With r2SCAN, we obtain for a (111) slab of Pd6ZnBi (P4/mmm) a surface energy of 1.31 J/m².